Au1 Be2 Ga1 Se4 (No. 121) | HSE06 (remark: without LO-TO splitting) | highest Γ-point phonon frequency 490 cm-1
Zn6Sb (P4/mmm) | r²SCAN | unscreened Drude ħω_p 8.37 eV | unscreened plasma energy (minimum over polarisation directions) 8.17 eV | lowest plasmon energy 12.93 eV | plasmonic quality factor −ε_1/ε_2 at 633 nm 1.3 | solar absorptance at zero transmittance 20 % | daylight transmission at 10 nm thickness 22 %